DFT results

When orthorhombic LaScO3 [No. 62] (biaxial ε∥ = +1.6%, (001) plane) is calculated with DFT (r2SCAN), the first-shell Sc bond distance (max.) is 2.137 Å and the strain along the (001) plane normal is -1.303 %. When tetragonal HgBi2 [No. 139] is calculated with r²SCAN+rVV10, the interband imaginary permittivity ε″ at 3 eV is 6.8 and the interband imaginary permittivity ε″ at 5 eV is 4.0. When monoclinic HoIrF7 [No. 4] is calculated with hybrid DFT (HSE06) (remark: 4f moments left out), the highest Ir on-site moment magnitude within atom-centered spheres is 0.53 μB. We ran r²SCAN+rVV10 with HSE06 band edges on a Sb-on-Se substitution (Sb_Se) in tetragonal Ba2TeSe2 [No. 139] (remark: further charges may be stable) and found that its emission bandwidth at 300 K for electron capture by a center of charge 0 is 0.31 eV.